Calculations on MnNi₂Pt₃ (Cmmm, orthorhombic) with r²SCAN yield an E above hull of 25 meV atom⁻¹, a crystal binding energy relative to isolated atoms of 5.26 eV per atom, a density of states at the Fermi level of 0.71 per eV per atom, a γ_bare of 10.02 mJ/(mol K²), a volumetric mass density of 15.36 g/cm³ and a formation energy with SOC of -0.318 eV per atom.

With PBEsol+DMFT, we obtain for Zr4RhPdP2 (Pm) an electronic specific-heat coefficient γ of 13.024 mJ/(mol K²).

With r²SCAN, we obtain for Fe₃GeC (Cmcm, orthorhombic) an E above hull of 201 meV atom⁻¹, a crystal binding energy relative to isolated atoms of 4.96 eV per atom, a density of states at the Fermi level of 0.36 per eV per atom, a γ_bare of 4.30 mJ/(mol K²) and a volumetric mass density of 7.74 g/cm³.

Calculations on YScGe₂ (Pmc2₁, orthorhombic) with r²SCAN yield an E above hull of 40 meV atom⁻¹, a crystal binding energy relative to isolated atoms of 4.88 eV per atom, a density of states at the Fermi level of 0.43 per eV per atom, a γ_bare of 4.04 mJ/(mol K²) and a volumetric mass density of 5.53 g/cm³.

With r2SCAN+rVV10, we obtain for barium titanium selenide (BaTiSe₃) (C2/m, monoclinic) an E above hull of 1 meV atom⁻¹, a crystal binding energy relative to isolated atoms of 4.82 eV per atom, a density of states at the Fermi level of 0.18 per eV per atom, a γ_bare of 2.10 mJ/(mol K²) and a volumetric mass density of 5.42 g/cm³.

With r²SCAN, we obtain for Y2VMoSi2C (Cm) an E above hull of 18 meV atom⁻¹, a crystal binding energy relative to isolated atoms of 5.77 eV per atom, a density of states at the Fermi level of 0.41 per eV per atom, a γ_bare of 6.72 mJ/(mol K²) and a volumetric mass density of 5.43 g/cm³.

Calculations on Co₃BSn (Pm3̄m, cubic) (+2.25% shear, axes [001] and [110]) with PBEsol+DMFT yield an electronic specific-heat coefficient γ of 8.815 mJ/(mol K²).

With PBEsol+DMFT, we obtain for the Fe₃B₄ (010) surface (Immm, orthorhombic) (4.4-Å-thick slab) an electronic specific-heat coefficient γ of 78.05 mJ/(mol K²).

With r²SCAN, we obtain for NiAu₈Zn₂ (C2/m, monoclinic) an E above hull of 49 meV atom⁻¹, a crystal binding energy relative to isolated atoms of 3.24 eV per atom, a density of states at the Fermi level of 0.37 per eV per atom, a γ_bare of 9.5 mJ/(mol K²), a volumetric mass density of 16.38 g/cm³ and a formation energy with SOC of -0.070 eV per atom.

With PBEsol+DMFT, we obtain for TaVPd10 (C2/m) an electronic specific-heat coefficient γ of 55.70 mJ/(mol K²).

With r²SCAN, we obtain for CsZn₄(BO₃)₃ (P2/c, monoclinic) a phonon entropy S_ph(50 K) of 37 J/(mol K), a phonon entropy S_ph(100 K) of 112 J/(mol K), a phonon entropy S_ph(200 K) of 243 J/(mol K), a phonon entropy S_ph(298 K) of 347 J/(mol K), a phonon entropy S_ph(600 K) of 576 J/(mol K) and a phonon entropy S_ph(1000 K) of 774 J/(mol K).

Calculations on La16Mg3Ni4Al (R3m) with r²SCAN yield an E above hull of 9 meV atom⁻¹, a crystal binding energy relative to isolated atoms of 3.95 eV per atom, a density of states at the Fermi level of 1.06 per eV per atom, a γ_bare of 60.2 mJ/(mol K²) and a volumetric mass density of 5.91 g/cm³.

With r2SCAN+U, we obtain for AgMgCo₂F₈ (Amm2, orthorhombic) a constant-volume heat capacity (Cv, 50 K) of 48 J/(mol K), a constant-volume heat capacity (Cv, 100 K) of 127 J/(mol K), a constant-volume heat capacity (Cv, 200 K) of 222 J/(mol K), a constant-volume heat capacity (Cv, 298 K) of 258 J/(mol K), a constant-volume heat capacity (Cv, 600 K) of 288 J/(mol K) and a constant-volume heat capacity (Cv, 1000 K) of 295 J/(mol K).

With GGA-PBEsol, we obtain for Ru2RhAg (Pmmm) a lowest zone-center optical phonon frequency (negative if imaginary) of 118.2 cm⁻¹, an orientation-averaged linear thermal expansion coefficient α_L(300 K) of 8.591 ppm/K, a mode-averaged Grüneisen parameter at T = 300 K of 2.036, an isobaric heat capacity at 300 K of 99.56 J/(mol K) and an entropy (298.15 K) of 134.52 J/(mol K).

As measured, TaC (Fm-3m) has a cohesive energy of 8.51 eV per atom (cubic, atomization energy from thermochemical data at 298 K), a Sommerfeld coefficient of 3.2 mJ/(mol K²) (B1, low-temperature specific heat), a density of 14.5 g/cm³ (cubic, 293 K) and a formation enthalpy of -35 kcal/mol (298 K). With r²SCAN, we obtain for rock-salt TaC (Fm-3m) an E above hull of 0.0 meV atom⁻¹, a crystal binding energy relative to isolated atoms of 8.47 eV per atom, a density of states at the Fermi level of 0.30 per eV per atom, a γ_bare of 1.40 mJ/(mol K²), a volumetric mass density of 14.43 g/cm³ and a formation energy with SOC of -0.679 eV per atom.

Calculations on SrAu10Al2 (Fmmm) with r²SCAN yield an E above hull of 4 meV atom⁻¹, a crystal binding energy relative to isolated atoms of 3.70 eV per atom, a density of states at the Fermi level of 0.26 per eV per atom, a γ_bare of 7.8 mJ/(mol K²), a volumetric mass density of 14.19 g/cm³ and a formation energy with SOC of -0.374 eV per atom.

Calculations on melt-quenched amorphous Ta–W–Si–C (40 at.% Ta, 40 at.% W, 10 at.% Si and 10 at.% C) with r²SCAN (remark: a learned potential made the glass) yield a S_vib at T = 300 K of 4.03 k_B per atom and a vibrational zero-point energy of 36.8 meV atom⁻¹.

Calculations on Y₄RuGa₁₂ (Im3̄m, cubic) (temperature: 1530, phases: both) with r²SCAN yield a H_liquid − H_crystal at T = 1530 K (AIMD) of 369 kJ/mol, a crystal-to-liquid volume change at 1530 K from ab initio molecular dynamics of 8.8 %, a ρ_melt at T = 1530 K from ab initio MD of 5.72 g/cm³, an atomic diffusivity D_avg (melt, 1530 K, AIMD) of 2.8 10⁻⁵ cm²/s, a N(E_F) (liquid, 1530 K, AIMD) of 0.50 per eV and atom and a mean atomic volume of the crystalline phase from first-principles MD at 1530 K of 20.29 A^3/atom.

With r²SCAN, we obtain for Zr₄NbRh₃ (P4/mmm, tetragonal) an E above hull of 50 meV atom⁻¹, a crystal binding energy relative to isolated atoms of 6.30 eV per atom, a density of states at the Fermi level of 0.75 per eV per atom, a γ_bare of 14.16 mJ/(mol K²) and a volumetric mass density of 8.71 g/cm³.

Calculations on Ir₄ZnAl₃ (Pmmm, orthorhombic) with r²SCAN yield an E above hull of 7 meV atom⁻¹, a crystal binding energy relative to isolated atoms of 5.98 eV per atom, a density of states at the Fermi level of 0.14 per eV per atom, a γ_bare of 2.64 mJ/(mol K²), a volumetric mass density of 14.16 g/cm³ and a formation energy with SOC of -0.858 eV per atom.

With r2SCAN+rVV10, harmonic, at constant volume, we obtain for Ba₂La₂Se₅ (Cmcm, orthorhombic) a C_v (r2SCAN, harmonic, T = 298 K) of 218.7 J/(mol K).

With r²SCAN, we obtain for FeRu₅Al₆ (Immm, orthorhombic) an E above hull of 0.0 meV atom⁻¹, a crystal binding energy relative to isolated atoms of 5.49 eV per atom, a density of states at the Fermi level of 0.29 per eV per atom, a γ_bare of 8.2 mJ/(mol K²) and a volumetric mass density of 7.52 g/cm³.

With r²SCAN, we obtain for YMgRh₂ (Fm3̄m, cubic) an E above hull of 0.0 meV atom⁻¹, a crystal binding energy relative to isolated atoms of 4.88 eV per atom, a density of states at the Fermi level of 0.43 per eV per atom, a γ_bare of 4.00 mJ/(mol K²) and a volumetric mass density of 7.62 g/cm³.

With r²SCAN, we obtain for La3Ni2Cu4 (C2/m) an E above hull of 10 meV atom⁻¹, a crystal binding energy relative to isolated atoms of 4.29 eV per atom, a density of states at the Fermi level of 0.75 per eV per atom, a γ_bare of 15.93 mJ/(mol K²) and a volumetric mass density of 7.25 g/cm³.

With r²SCAN, we obtain for SrSi(BO3)2 (R-3) a constant-volume heat capacity (Cv, 50 K) of 17 J/(mol K), a constant-volume heat capacity (Cv, 100 K) of 48 J/(mol K), a constant-volume heat capacity (Cv, 200 K) of 105 J/(mol K), a constant-volume heat capacity (Cv, 298 K) of 146 J/(mol K), a constant-volume heat capacity (Cv, 600 K) of 206 J/(mol K) and a constant-volume heat capacity (Cv, 1000 K) of 231 J/(mol K).

With PBEsol+DMFT, we obtain for CrPt₅ (P4/mmm, tetragonal) (ε_biax = +0.5% in the (001) plane) an electronic specific-heat coefficient γ of 27.960 mJ/(mol K²).

Calculations on Co₄PtAl₃ (P4mm, tetragonal) with PBEsol+DMFT yield an electronic specific-heat coefficient γ of 137.76 mJ/(mol K²).

Calculations on sodalite-type Li₄Be₃(AsO₄)₃Cl with r²SCAN yield a constant-volume heat capacity (Cv, 50 K) of 44 J/(mol K), a constant-volume heat capacity (Cv, 100 K) of 131 J/(mol K), a constant-volume heat capacity (Cv, 200 K) of 281 J/(mol K), a constant-volume heat capacity (Cv, 298 K) of 380 J/(mol K), a constant-volume heat capacity (Cv, 600 K) of 506 J/(mol K) and a constant-volume heat capacity (Cv, 1000 K) of 547 J/(mol K).

With PBEsol+DMFT, we obtain for RuCo₈ (I4/mmm, tetragonal) an electronic specific-heat coefficient γ of 96.93 mJ/(mol K²).

Calculations on CeSbOSe2 (P21/m) with r²SCAN yield an E above hull of 0.0 meV atom⁻¹, a crystal binding energy relative to isolated atoms of 4.72 eV per atom, a density of states at the Fermi level of 0.62 per eV per atom, a γ_bare of 7.35 mJ/(mol K²), a volumetric mass density of 6.06 g/cm³ and a formation energy with SOC of -1.834 eV per atom.

Calculations on hafnium titanate (HfTiO₄) (R3, rhombohedral) with r2SCAN, harmonic yield an upper edge divided by lower edge of the lowest-frequency gap in the r2SCAN phonon spectrum (set to 1 without a gap) of 1.03, a r2SCAN ZPE of 70.7 meV atom⁻¹ and a phonon entropy at 298 K calculated with r2SCAN of 109.8 J/(mol K).

With r²SCAN, we obtain for bismuth metasilicate (Bi₂SiO₅) (C2/c, monoclinic) a phonon entropy S_ph(50 K) of 26.4 J/(mol K), a phonon entropy S_ph(100 K) of 68.8 J/(mol K), a phonon entropy S_ph(200 K) of 140.8 J/(mol K), a phonon entropy S_ph(298 K) of 196.8 J/(mol K), a phonon entropy S_ph(600 K) of 316.0 J/(mol K) and a phonon entropy S_ph(1000 K) of 412.0 J/(mol K).